Calculated properties

Compound & Space group & Method & Result \\
\hline
CsTa(PO4)2 & C2/m & r2SCAN+rVV10 & G-modulus 22 GPa; tensile modulus 55 GPa \\
Al5 Ba1 In1 Sr4 & P6̄m2, no. 187 & DFT-r2SCAN & G-modulus 20.2 GPa; tensile modulus 50.7 GPa; Poisson's ratio (μ) 0.25; ρ 3.69 g cm⁻³; bulk modulus 34.2 GPa; universal elastic anisotropy index 0.05 \\